Task: estimate the r2SCAN+U result for monoclinic CrAm2TaO6 (C2/m, no. 12).
Answer: chromium 3d density of states at the Fermi energy per eV per chromium atom 0.006, americium 6d density of states at the Fermi energy per eV per americium atom 0.004, americium 5f density of states at the Fermi energy per eV per americium atom 0.35, tantalum 5d density of states at the Fermi energy per eV per tantalum atom 0.007 and oxygen 2p density of states at the Fermi energy per eV per oxygen atom 0.007